First-principles data

Calculations on GaO4Sb (I41md) with r2SCAN yield a powder SHG coefficient of 0.16 pm/V, a maximum SHG coefficient d for parallel pump and harmonic polarizations of 0.23 pm/V and a Miller δ of 0.005 pm/V.
With r2SCAN, we obtain for CsS4SiTm (P212121) a powder SHG coefficient of 0.58 pm/V, a maximum SHG coefficient d for parallel pump and harmonic polarizations of 0.79 pm/V and a Miller δ of 0.016 pm/V.
With r2SCAN, we obtain for BaSrNF (R3m) a powder SHG coefficient of 43.1 pm/V, a maximum SHG coefficient d for parallel pump and harmonic polarizations of 65.2 pm/V and a Miller δ of 0.765 pm/V.
Calculations on B12BaH12 (P31c) with r2SCAN yield a powder SHG coefficient of 2.28 pm/V, a maximum SHG coefficient d for parallel pump and harmonic polarizations of 4.21 pm/V and a Miller δ of 0.378 pm/V.
Calculations on In3PS3 (Pmn21) with r2SCAN yield a powder SHG coefficient of 23.6 pm/V, a maximum SHG coefficient d for parallel pump and harmonic polarizations of 35.3 pm/V and a Miller δ of 0.157 pm/V.
With r2SCAN, we obtain for Cu2O2SSeY2 (P4mm) a powder SHG coefficient of 0.95 pm/V, a maximum SHG coefficient d for parallel pump and harmonic polarizations of 1.22 pm/V and a Miller δ of 0.005 pm/V.
With r2SCAN, we obtain for B5BaF3O7 (Cmc21) a powder SHG coefficient of 0.80 pm/V, a maximum SHG coefficient d for parallel pump and harmonic polarizations of 1.17 pm/V and a Miller δ of 0.346 pm/V.
With r2SCAN, we obtain for Y3Ge6N11 (P4bm) a powder SHG coefficient of 4.40 pm/V, a maximum SHG coefficient d for parallel pump and harmonic polarizations of 6.01 pm/V and a Miller δ of 0.053 pm/V.
With r2SCAN, we obtain for BaCu2HfS4 (I222) a powder SHG coefficient of 6.94 pm/V, a maximum SHG coefficient d for parallel pump and harmonic polarizations of 9.48 pm/V and a Miller δ of 0.059 pm/V.
Calculations on AsLa3S6 (Cmc21) with r2SCAN yield a powder SHG coefficient of 28.8 pm/V, a maximum SHG coefficient d for parallel pump and harmonic polarizations of 66.5 pm/V and a Miller δ of 0.213 pm/V.
With r2SCAN, we obtain for La2O4 (Amm2) a powder SHG coefficient of 2.31 pm/V, a maximum SHG coefficient d for parallel pump and harmonic polarizations of 3.42 pm/V and a Miller δ of 0.078 pm/V.
Calculations on Bi12SiO20 (I23) with r2SCAN yield a powder SHG coefficient of 1.04 pm/V, a maximum SHG coefficient d for parallel pump and harmonic polarizations of 1.42 pm/V, an optical refractive index of 2.288 and a Miller δ of 0.014 pm/V. As measured, Bi12SiO20 (I23) has a refractive index of 2.55 (at 650 nm).
With r2SCAN, we obtain for tilasite (AsCaFMgO4) a powder SHG coefficient of 0.00 pm/V and a maximum SHG coefficient d for parallel pump and harmonic polarizations of 0.00 pm/V.
Calculations on Mg2Ti3O8 (P63mc) with r2SCAN yield a powder SHG coefficient of 2.07 pm/V, a maximum SHG coefficient d for parallel pump and harmonic polarizations of 2.40 pm/V and a Miller δ of 0.045 pm/V.
With r2SCAN, we obtain for MgCd3Te4 (Amm2) a powder SHG coefficient of 37.4 pm/V, a maximum SHG coefficient d for parallel pump and harmonic polarizations of 52.2 pm/V and a Miller δ of 0.200 pm/V.
With r2SCAN, we obtain for Al14O33Sr12 (I-4) a powder SHG coefficient of 0.21 pm/V, a maximum SHG coefficient d for parallel pump and harmonic polarizations of 0.28 pm/V and a Miller δ of 0.042 pm/V.
With r2SCAN, we obtain for half-Heusler RhSnTa a powder SHG coefficient of 68.8 pm/V, a maximum SHG coefficient d for parallel pump and harmonic polarizations of 94.0 pm/V, an optical refractive index of 4.281 and a Miller δ of 0.013 pm/V.
With r2SCAN, we obtain for Zn3BeS4 (R3m) a powder SHG coefficient of 6.03 pm/V, a maximum SHG coefficient d for parallel pump and harmonic polarizations of 8.86 pm/V and a Miller δ of 0.076 pm/V.
With r2SCAN, we obtain for SrAs (P-62m) a powder SHG coefficient of 2.75 pm/V, a maximum SHG coefficient d for parallel pump and harmonic polarizations of 3.98 pm/V and a Miller δ of 0.011 pm/V.
With r2SCAN, we obtain for Mo3S6Se2W (P-6m2) a powder SHG coefficient of 1.30 pm/V, a maximum SHG coefficient d for parallel pump and harmonic polarizations of 1.88 pm/V and a Miller δ of 0.001 pm/V.
With r2SCAN, we obtain for Zn2GaTaN4 (Pmn21) a powder SHG coefficient of 8.86 pm/V, a maximum SHG coefficient d for parallel pump and harmonic polarizations of 15.1 pm/V and a Miller δ of 0.071 pm/V.
With r2SCAN, we obtain for CaLaGa3O7 (Cmm2) a powder SHG coefficient of 0.20 pm/V, a maximum SHG coefficient d for parallel pump and harmonic polarizations of 0.33 pm/V and a Miller δ of 0.013 pm/V.
With r2SCAN, we obtain for AgB3BaS6 (Cc) a powder SHG coefficient of 7.76 pm/V, a maximum SHG coefficient d for parallel pump and harmonic polarizations of 16.1 pm/V and a Miller δ of 0.173 pm/V.
Calculations on B2Ge2O5 (P1) with r2SCAN yield a powder SHG coefficient of 1.55 pm/V, a maximum SHG coefficient d for parallel pump and harmonic polarizations of 2.51 pm/V and a Miller δ of 0.084 pm/V.
Calculations on Hf2Pt4Sb4Zr (I-42m) with r2SCAN yield a powder SHG coefficient of 141 pm/V, a maximum SHG coefficient d for parallel pump and harmonic polarizations of 192 pm/V and a Miller δ of 0.045 pm/V.
With r2SCAN, we obtain for BaSb (P-6m2) a powder SHG coefficient of 6.60 pm/V, a maximum SHG coefficient d for parallel pump and harmonic polarizations of 9.57 pm/V and a Miller δ of 0.009 pm/V.
Calculations on MgZnO2 (Pna21) with r2SCAN yield a powder SHG coefficient of 2.48 pm/V, a maximum SHG coefficient d for parallel pump and harmonic polarizations of 5.64 pm/V and a Miller δ of 0.184 pm/V.